DFT results

1. TcSi (space group P2_13): optB88-vdW mean density of states in a window of roughly ±0.2 eV centred on EF 0.701 states/eV per atom
2. VWCN (space group R3m): r²SCAN calculated bandgap 0.00 eV